Within HISS, Mg3ZnS2SeTe (Pm, #6) (remark: doubtful: it includes the strain energy of another functional's geometry) is found to have a mixing enthalpy with respect to Pm Zn4S2SeTe and Pm Mg4S2SeTe of -20.81 meV per atom.